First-principles data

Task: estimate the TM result for FeRh2Sb (I4/mmm).
Answer: magnetic moment 0.8 μ_B/atom
In experiments on FeRh2Sb (phase not stated), the saturation moment per atom is 0.7 μB (77 K, in 7 kOe).

Task: estimate the hybrid DFT (HSE06) result for bromine diffusing interstitially in zinc blende ZnS (q = -1).
Answer: 3D migration barrier 0.38 eV

Q: What does DFT (r2SCAN) give for Ba2Mo2N5 (C2/m)?
A: The enthalpy of formation is -0.9 eV/atom.

Task: estimate the hybrid DFT (HSE06) result for FeBrCl (Cmc21) (carriers: electrons) (remark: without spin-orbit coupling).
Answer: HSE06 electron effective mass along the lightest direction 0.59 m0, assured DOS mass m_d* for electrons from HSE06 2.89 m0, electron complexity factor (HSE06) 2.6, assured HSE06 conduction-band complexity factor 2.6, smallest HSE06 direct gap between the first and second conduction bands near the band edge 1.13 eV and smallest vertical energy difference, up to 5 eV, between the electron band and the next band near the conduction band edge in HSE06 1.13 eV

Q: What does DFT (r2SCAN) give for La2Pd4AuAl3 (P-4m2)?
A: The enthalpy of formation is -0.8 eV/atom.

Q: What does r2SCAN+rVV10 with HSE06 band edges give for a Li_{Ca} center in Ca6Bi2AsP (P21/c) (at (0.14, 0.04, 0.25) on a 4e lattice site) (remark: further charges may be stable)?
A: The (0/-1) level relative to the valence band maximum is 0.23 eV and the (0/-1) level's depth below the conduction band minimum is 1.14 eV.

Task: estimate the hybrid DFT (HSE06) result for HT-clinoenstatite MgSiO3(010) surface (top layer a half-occupied layer of O, then Mg, from the bulk band edges).
Answer: E_vac − E_VBM 8.8 eV

Task: estimate the HSE06+D3 result for CoGaTaS5 (P3m1).
Answer: crystal density 5.60 g/cm^3